First-principles data

Sr0.5Ca0.5MoO4 (I41/a), random mixed crystal / HSE06 / separation between the VBM and the conduction-band edge close to wave vector (0.35, 0.54, 0) 5.39 eV